DFT results

C13H9AlBCl6N (P-1, triclinic) was studied in r2SCAN+rVV10, where its nitrogen 2p occupation number per atom equals 3.5, its VBM-referenced center of mass of the occupied N 2p partial DOS equals -6.78 eV, its hydrogen 1s occupation number per atom equals 0.7, its VBM-referenced center of mass of the occupied H 1s partial DOS equals -5.78 eV, its aluminum 3p occupation number per atom equals 0.8 and its VBM-referenced center of mass of the occupied Al 3p partial DOS equals -3.12 eV.
A (10-12)-oriented surface of molybdenum dinitride (MoN2) (P63/mmc, hexagonal) (terminated by MoN2 over MoN2) was studied in r2SCAN, where its calculated energy gap at the surface equals 0.00 eV.